First-principles data

Within SevenNet-0 (machine-learned potential), MoAu8 [I4/mmm] is found to have an average volume per atom of 17.6 Å³ per atom.